DFT results

According to r²SCAN, SnRhTiLi (F-43m) has a cell volume V of 245.7 Å³ and a number of atoms in the cell of 16.
At the r²SCAN level, Al4CuPt (R-3m) shows a cell volume V (hexagonal axes, 18 atoms) of 296.6 Å³.
At the PET-OMat-S (machine-learned potential) level, WVO4 (Cmmm) (remark: doubtful: it relaxed to a cell whose proportions differ from the given one's by over 8%) shows a cell volume V (Z = 2) of 137.6 Å³.
According to PET-MAD-S 1.6 (machine-learned potential), ScY3C2 (R-3m) has a unit cell volume (hexagonal axes) of 792.2 Å³ and a number of formula units Z of 6.
At the PET-OMat-S (machine-learned potential) level, LiCdPS4 (I-4) shows a cell volume V of 340.2 Å³ and a number of atoms in the cell of 14.
According to r²SCAN, Tc2Ac3O10 (C2/m) has a cell volume V of 423.6 Å³, a number of atoms in the cell of 30 and a volume per atom of 14.12 Å³.
At the WC level, WNiF6 (R-3) shows a unit cell volume (hexagonal axes) of 311.9 Å³ and a number of atoms in the cell of 24.
According to r²SCAN, Cd2AgPd (P4/mmm) has a volume of the unit cell (Z = 1) of 71.36 Å³.